Calculations on CaCo2Si2 (I4/mmm) with GGA-PBEsol yield a formation energy from the elements of -0.68 eV/atom.
Calculations on C$_{16}$H$_{14}$CdO$_7$ (P$\bar{1}$) with r2SCAN+rVV10 yield a formation energy from the elements of -0.41 eV/atom.
Calculations on Ba$_2$Ag$_3$Zn$_2$ (C2/m) with r²SCAN yield a formation energy from the elements of -0.17 eV/atom.
With MACE-MPA-0 (machine-learned potential), we obtain for ordered Hf$_{0.5}$Zr$_{0.5}$Mo$_2$ (F$\bar{4}$3m) a formation energy from the elements of -0.15 eV/atom.
Calculations on Ag2Al (P-62m) with r²SCAN yield a formation energy from the elements of -0.06 eV/atom.
With SevenNet-0 (machine-learned potential), we obtain for NbCr$_3$C$_4$ (Pm$\bar{3}$m) a formation energy from the elements of 0.06 eV/atom.
With PET-MAD-S 1.6 (machine-learned potential), we obtain for LiTiZnGa (Pmmm) a formation energy from the elements of -0.34 eV/atom.
With r2SCAN+rVV10, we obtain for InAsSe (Pnma) a formation energy from the elements of -0.41 eV/atom.
With r2SCAN+rVV10, we obtain for CrW2Mo2O15 (P-1) a formation energy from the elements of -2.09 eV/atom.
Calculations on ordered CdSn$_{0.5}$Ge$_{0.5}$Sb$_2$ (Ama2) with GGA-PBEsol yield a formation energy from the elements of 0.07 eV/atom.
With r²SCAN, we obtain for NbAlW$_2$Ru$_4$Co$_8$ (I4mm) a formation energy from the elements of 0.04 eV/atom.
Calculations on ScMo2B4P (P-6m2) with r²SCAN yield a formation energy from the elements of -0.67 eV/atom.
With r2SCAN+U, we obtain for Ca$_3$Fe$_2$TiO$_8$ (P2$_1$) a formation energy from the elements of -2.80 eV/atom.
With r²SCAN, we obtain for Na$_2$O$_2$ (P$\bar{6}$2m) a formation energy from the elements of -1.20 eV/atom. When it is measured, the formation enthalpy is -510.9 kJ/mol (298 K).
With PET-MAD-S 1.6 (machine-learned potential), we obtain for ordered Ba$_{0.5}$Ca$_{0.5}$PtN (P$\bar{4}$m2) a formation energy from the elements of -0.78 eV/atom.
With r2SCAN+SOC, we obtain for GaAl7P4As4 (Cm) (remark: doubtful: it includes the strain energy of another functional's geometry) a formation energy from the elements of -0.66 eV/atom.